When TlFeW2O8 (P-3m1, trigonal) is calculated with r²SCAN+U, the size of the spin moment per iron atom with spin-orbit interaction included is 4.07 μ_B.
When NbFe2Ni8 (C2/m, monoclinic) is calculated with r2SCAN meta-GGA, the zz component of the Nb electric-field-gradient tensor in its principal axis system is -1.42 ×10²¹ V/m², the electric field gradient asymmetry η at the niobium nucleus is 0.82, the magnitude of the Nb quadrupole coupling constant is 11.0 MHz, the highest ν_NQR(Nb) is 1.73 MHz, the zz component of the Fe electric-field-gradient tensor in its principal axis system is -0.53 ×10²¹ V/m² and the electric field gradient asymmetry η at the iron nucleus is 0.15.
When Y8NSe4S3 (R-3m) is calculated with r2SCAN meta-GGA, the formation energy per atom is -2.1 eV/atom.
We ran r2SCAN meta-GGA on P on Si's site in amorphous Si3N4 (mean over sites) (remark: the same calculation in HSE06 failed its lab check in oxides; a learned potential made the glass) and found that its E(0/+1) - E_VBM is 2.02 eV, its E(−1/0) - E_VBM is 2.12 eV and its E(−1/+1) - E_VBM is 2.07 eV.